Simulation summary

- V5GaAl2 [No. 139], (100) facet, 5.5 Å thin film: BEEF-vdW E_vac − E_F 4.63 eV
- CaMo2O(PO4)2 [No. 62]: r²SCAN+U cell volume per atom 12.8 Å³/atom
- Ba2PtAgN [P4/mmm]: PBEsol DOS within ~0.2 eV of E_F 0.395 states/eV per atom, Hill shear modulus 30.40 GPa, isotropic Young's modulus in the Voigt–Reuss–Hill (VRH) scheme 78.60 GPa, elastic constant C11 94.99 GPa, elastic constant C12 23.17 GPa, elastic constant C13 32.94 GPa
- Ba3In2P4 [No. 15], Ba_In, under the most favorable growth conditions for the defect: r²SCAN+rVV10 with HSE06 band edges defect formation energy E^f for a mid-gap Fermi level 1.92 eV